compound  symmetry  method  result
ordered Ba$_{0.5}$Ca$_{0.5}$TiO$_{3}$  Imm2, orthorhombic  CHGNet 0.3.0 (machine-learned potential)  volume of the conventional unit cell (20 atoms) 259.5 Å³; volume per atom 12.98 Å³
K2SbNbO6  P4/mmm  PET-MAD-S 1.6+D3(BJ) (machine-learned potential)  unit cell volume (Z = 1) 125.4 Å³
Cr1 O3 Rb2  C2/m, monoclinic  r2SCAN+U  cell volume (Z = 4) 462.7 Å³
Cd1 In4 Mg1 Te8  F$\bar{4}$3m, cubic  LDA  cell volume 1795 Å³; number of formula units Z 4
Al2 As1 In1 Lu2  Amm2, orthorhombic  PBE  volume of the conventional unit cell 255.5 Å³; number of atoms in the cell 12
LiBaAs  P-6m2  rev-vdW-DF2  volume of the unit cell (Z = 1) 81.43 Å³
Ba1 Cl6 Hg1 Rb2  P2$_{1}$/c, monoclinic  r2SCAN+rVV10  conventional cell volume (20 atoms) 639.2 Å³
matlockite-type CaFI  P4/nmm  PBE  unit cell volume 160.2 Å³; number of atoms in the cell 6; volume per atom 26.70 Å³
C$_{27}$H$_{20}$OSe$_{2}$  P$\bar{1}$, triclinic  HSE06+D3  unit cell volume (100 atoms) 1071 Å³
CoIrSi4  P4/mmm  LAK  conventional cell volume 83.53 Å³; number of atoms in the cell 6
ordered Ge$_{0.25}$Si$_{0.75}$O$_{2}$  P2/m, monoclinic  LDA  unit cell volume (12 atoms) 97.50 Å³; volume per atom 8.125 Å³
Cd1 Hg5 S6  C2, monoclinic  HSE06  volume of the conventional unit cell (24 atoms) 625.9 Å³